DFT results

When MnInGaF6 (space group P312) is calculated with r²SCAN+U and HSE06, the total (electronic + ionic) dielectric constant is 12.1.